formula & symmetry & functional & result & experiment \\
\hline
K2Cu2US4 & C2/m, monoclinic & HSE06 hybrid DFT & calculated minimum direct band gap 2.13 eV & - \\
Li2Ti2VN5 & Cm & r2SCAN meta-GGA & calculated minimum direct band gap 0.71 eV & - \\
Li3RhF6 & R-3, rhombohedral & HSE06 hybrid DFT & calculated minimum direct band gap 4.70 eV; calculated band gap with SOC 4.59 eV & - \\
W2SeS3 & P-6m2 & GW (G₀W₀@r²SCAN) & calculated minimum direct band gap 1.52 eV; quasiparticle renormalization factor Z at the VBM 0.76; quasiparticle renormalization factor Z at the CBM 0.76; calculated band gap with SOC 1.27 eV; calculated smallest same-k valence-to-conduction gap with SOC 1.27 eV & - \\
NH6PO4 (ammonium dihydrogen phosphate) & I-42d, tetragonal & HSE06 hybrid DFT & calculated minimum direct band gap 7.64 eV & optical gap 6.8 eV (approximate one-photon absorption edge) \\
Mg3Si6As8 & P4_332, cubic & HSE06 hybrid DFT & calculated minimum direct band gap 2.36 eV; calculated band gap with SOC 2.31 eV & - \\
SrGePN3 & P21 & r²SCAN+rVV10 & calculated minimum direct band gap 1.25 eV & - \\
B1 potassium iodide & - & HSE06 hybrid DFT & calculated minimum direct band gap 4.86 eV & band gap 6.3 eV \\
Mg2NiO3 & Immm, orthorhombic & HSE06 hybrid DFT & calculated minimum direct band gap 5.35 eV; mass per unit volume 4.68 g/cm³; energy relative to competing phases 3 meV per atom & - \\
CdGaSbS & Pca2_1, orthorhombic & r²SCANh & calculated minimum direct band gap 1.46 eV; calculated band gap with SOC 1.34 eV; mass per unit volume 5.21 g/cm³; energy relative to competing phases 31 meV per atom & - \\
CdO (cadmium oxide) & Fm-3m, cubic & HSE06 hybrid DFT & calculated minimum direct band gap 2.27 eV & smallest direct gap 2.2 eV \\
ScSbSe3 & R3m, rhombohedral & HSE06 hybrid DFT & calculated minimum direct band gap 1.24 eV; calculated band gap with SOC 0.98 eV; calculated smallest same-k valence-to-conduction gap with SOC 0.98 eV & - \\
tetragonal thallium indium diselenide & - & HSE06 hybrid DFT & calculated minimum direct band gap 1.11 eV & smallest direct gap 1.36 eV (TlSe type, single crystal, forbidden direct transition fit, optical absorption) \\
PbCuCoF6 & C2/c & HSE06 hybrid DFT & calculated minimum direct band gap 3.39 eV; calculated band gap with SOC 3.38 eV & - \\
Na2PdS2 & Cmc2_1, orthorhombic & HSE06 hybrid DFT & calculated minimum direct band gap 2.59 eV; calculated band gap with SOC 2.03 eV & - \\
Ba2CaRe2N6 & C2/m, monoclinic & HSE06 hybrid DFT & calculated minimum direct band gap 3.04 eV; calculated band gap with SOC 2.82 eV; calculated smallest same-k valence-to-conduction gap with SOC 2.99 eV & - \\